Computed values

molybdenum trisulphide (MoS<sub>3</sub>) (space group Imma, orthorhombic), biaxially strained by +2% in the (001) plane
functional: HSE06
calculated E<sub>gap</sub>: 0.00 eV

pyrite-type GeN2 (space group Pa-3)
functional: r2SCAN
elastic modulus c<sub>11</sub>: 554 GPa
elastic modulus c<sub>12</sub>: 134 GPa
elastic modulus c<sub>44</sub>: 280 GPa

AgBiCr4O14 (space group I4), electrons
functional: r2SCAN+SOC
remark: The electrons are so heavy that they may hop rather than move in bands, which the calculation assumes
thermopower at 900 K for a doping level of 1e+18 cm⁻³: -848 μV K⁻¹
thermopower at 900 K for a doping level of 1e+19 cm⁻³: -650 μV K⁻¹
thermopower at 900 K for a doping level of 1e+20 cm⁻³: -452 μV K⁻¹
thermopower at 900 K for a doping level of 1e+21 cm⁻³: -255 μV K⁻¹

BaInGeF (space group P4/nmm, tetragonal)
functional: r2SCAN+SOC
remark: The undoped crystal's own electrons and holes change the coefficient by 10 μV/K or more up to 10²⁰ per cm³ at 300 K, up to 10²¹ at 600 K and up to 10²¹ at 900 K, and the second set's often at heavier doping and lower temperature too. Those values, of which some even have their sign reversed, hang on the overlap, and on giving electrons and holes the same relaxation time. r2SCAN can close a real gap. HSE06 gives these bands no gap
undoped conductivity σ along lattice vector a divided by scattering time τ at room temperature: 150 ×10¹⁸ per Ω m s
undoped conductivity σ along lattice vector a divided by scattering time τ at 600 K: 160 ×10¹⁸ per Ω m s
undoped conductivity σ along lattice vector a divided by scattering time τ at 900 K: 170 ×10¹⁸ per Ω m s

Lu<sub>5</sub>HfN<sub>6</sub> (space group C2/m, monoclinic)
functional: r2SCAN
volume per atom: 12.9 Å³ per atom

Sr<sub>2</sub>Ir<sub>2</sub>SnSi (space group P4mm, tetragonal)
functional: HSE06
remark: doubtful: it relaxed to a cell whose proportions differ from the given one's by over 8%
N(E) within ~0.4 eV of E<sub>F</sub>: 0.435 states/eV per atom
highest Gamma-point phonon wavenumber of the calculated cell: 377.5 cm⁻¹

Ti<sub>2</sub>Ni (space group I4/mmm, tetragonal), with the lattice vectors of Ti<sub>2</sub>Pd
functional: PBEsol
N(E) within ~0.2 eV of E<sub>F</sub>: 0.851 states/eV per atom
average Fermi velocity: 3.122 10⁵ m/s

K2TlGaO4 (space group I-4)
functional: r2SCAN
hull distance: 50 meV per atom
cohesive energy per atom: 3.81 eV/atom
density ρ: 5.12 g/cm³
formation energy E<sub>f</sub> calculated with spin–orbit coupling (SOC): -1.557 eV/atom

Hf<sub>2</sub>Co<sub>5</sub>B<sub>4</sub> (space group Fmmm, orthorhombic)
functional: r2SCAN
average Bader volume of Hf: 12.4 Å^3
average Bader volume of Co: 11.0 Å^3
average Bader volume of B: 8.3 Å^3

CaSc<sub>2</sub>MoO<sub>6</sub> (space group P1, triclinic)
functional: HSE06
calculated E<sub>gap</sub>: 2.01 eV

Rb<sub>3</sub>Np<sub>2</sub>PuTe<sub>6</sub> (space group P-31m, trigonal)
functional: r2SCAN+rVV10
hull distance: 31 meV per atom
cohesive energy per atom: 4.00 eV/atom
density ρ: 6.14 g/cm³
formation energy E<sub>f</sub> calculated with spin–orbit coupling (SOC): -1.360 eV/atom

Zr<sub>2</sub>NiRh (space group Amm2, orthorhombic)
functional: r2SCAN
elastic modulus c<sub>11</sub>: 205 GPa
elastic modulus c<sub>12</sub>: 138 GPa
elastic modulus c<sub>13</sub>: 152 GPa
elastic modulus c<sub>22</sub>: 184 GPa
elastic modulus c<sub>23</sub>: 126 GPa
elastic modulus c<sub>33</sub>: 208 GPa